First-principles data

r²SCAN run on La3Cu (Pnma) finished: unit-cell volume = 503.7 Å³, number of formula units Z = 4